crystal; space group; case; expt.; method; linear specific heat coefficient γ [mJ/(mol K²)]
rhombohedral SrCaRhGa; R3m; -; -; PBEsol+DMFT; 7.148
ZrTi2Te6; P-31m; sheet, 1 layer; -; PBEsol+DMFT; 13.050
Hf3FeRh2; P4/mmm; +2.4% biaxial strain in the (001) plane, other dimensions held; -; PBEsol+DMFT; 26.346
tetragonal NbWRu6Si4; I4/mmm; -; -; PBEsol+DMFT; 11.83
hexagonal ZrFeSb; P6_3mc; -; -; PBEsol+DMFT; 17.352
hexagonal Sc2TiZn6; P6/mmm; -; -; PBEsol+DMFT; 25.596
orthorhombic TiAu5; Cmmm; -; -; PBEsol+DMFT; 19.308
L10 VPt; -; -2% equibiaxial strain in (001); -; PBEsol+DMFT; 4.176
cubic ZnNiSb; F-43m; -; -; PBEsol+DMFT; 2.850
Ti2WRh; -; thin film exposing the (110) face, thickness of about 9 Å, with substitution of the outermost Ti by Cr; -; PBEsol+DMFT; 27.800
tetragonal Fe2InS2; I4/mmm; -; -; PBEsol+DMFT; 4.355
monoclinic Ti3Al2; C2/m; -; -; PBEsol+DMFT; 17.475
hexagonal V2CO; P6_3/mmc; -; -; PBEsol+DMFT; 6.372
hexagonal MnGa2Al6; P-62m; -1% strain applied along the [0001] axis; -; PBEsol+DMFT; 7.308
Co2NiAl2; R3m; -; -; PBEsol+DMFT; 45.770
Ti5Pt4Au; P4/mmm; -; -; PBEsol+DMFT; 35.24
orthorhombic Pt4Pd3Al; Fmmm; -; -; PBEsol+DMFT; 22.968
TmCo2B2C; I4/mmm; (100) surface, 3.5 Å film; -; PBEsol+DMFT; 19.338
tetragonal diiron boride (Fe2B); -; under 8 GPa; Fe2B (I4/mcm) at ambient pressure: Sommerfeld coefficient 10.641 mJ/(mol K²); PBEsol+DMFT; 39.18
tetragonal Zr2CoNiSb2; P-4m2; -; -; PBEsol+DMFT; 6.708
FeCo2Al3; P4/mmm; -; -; PBEsol+DMFT; 12.150
orthorhombic FeIr5; Cmmm; +1.2% strain applied along the [100] axis; -; PBEsol+DMFT; 24.768
monoclinic HfTaWMo; Pm; same cell size and shape as TiTaWMo; -; PBEsol+DMFT; 9.232
Ni2TeSe3; C2/m; -; -; PBEsol+DMFT; 7.962